First-principles data

Formula; Space group; Case; Theory; Remark; Result
FePO4; Cmcm; P 2p3/2 core level; r2SCAN+U; -; binding energy E_B (E_VBM = 0) 132.64 eV
InAs (110) covered by Ir; -; -; r2SCAN; -; interface energy 1.09 J/m2
rhombohedral Hf₂V₃Rh; R3̄m; neutral antisite Rh on the vanadium sublattice (Rh_{V}), pure-element reservoirs, 24-atom supercell; r2SCAN+SOC; doubtful: it includes the strain energy of another functional's geometry; defect formation energy -1.06 eV
orthorhombic Y₃CuAg; Cmcm; -; r2SCAN; -; highest spin moment in any atom-centred sphere 0.22 Bohr magnetons
orthorhombic SrTeO₄ (strontium tellurate); Pbcn; T/K = 300; r2SCAN; -; "v_median of heat carriers along the axis of smallest κ 1.4 km s⁻¹; median relaxation time of heat-carrying phonons along the lowest-κ direction 14 ps"
hexagonal CuZnAs; P6₃mc; -4.5% biaxial strain in (112̄0), no Poisson relaxation; PBEsol; -; "density of states within about 0.2 eV of the Fermi energy 0.079 states/eV per atom; ΔE vs. the undeformed cell 43.61 meV atom⁻¹; mean biaxial stress (tension positive) -9.333 GPa"
tetragonal Y₂IrAl₄Ge₂; I4/mmm; -; PBEsol + SOC; -; "plasma energy ħω_p along a 3.4 eV; ω_p (E ∥ c) 1.7 eV"
MgTiH6; R-3m; -; a learned potential, on a structure that the potential relaxed and DFT didn't; -; "MLIP-relaxed volume (no DFT relaxation) 6.01 Å³/atom; formation energy from a machine-learning potential on its own relaxed structure without DFT relaxation 0.009 eV per atom; MLIP energy above competing phases (MLIP-relaxed structure, no DFT relaxation) 292 meV atom⁻¹"